Simulation summary

Calculations on VCo2Pt (space group P4/mmm) with r2SCAN yield a d ln μ/d ln V of the magnetic moment μ of 2.41 and a K of 193 GPa.

Calculations on Mn2Ga2Ge (space group C2/m, monoclinic) with r2SCAN yield a d ln μ/d ln V of the magnetic moment μ of 1.30 and a K of 72.2 GPa.

Calculations on FeIr3 (space group Imm2, orthorhombic) with r2SCAN yield a d ln μ/d ln V of the magnetic moment μ of 0.57 and a K of 311 GPa.

Calculations on V2Rh3Pt3 (space group Pm, monoclinic) with r2SCAN yield a d ln μ/d ln V of the magnetic moment μ of 12.7 and a K of 259 GPa.

Calculations on La2ScSnO (space group P4/mmm, tetragonal) with r2SCAN yield a d ln μ/d ln V of the magnetic moment μ of 13.6 and a K of 68.4 GPa.

With r2SCAN, we obtain for CrFeNi2 (space group P4/mmm) a d ln μ/d ln V of the magnetic moment μ of 1.01 and a K of 174 GPa.

With r2SCAN, we obtain for LaSc7 (space group Fm-3m, cubic) a d ln μ/d ln V of the magnetic moment μ of 0.79 and a K of 47.2 GPa.

Calculations on CeCoGeH (space group P4/nmm, tetragonal) with r2SCAN yield a d ln μ/d ln V of the magnetic moment μ of 2.03 and a K of 66.4 GPa.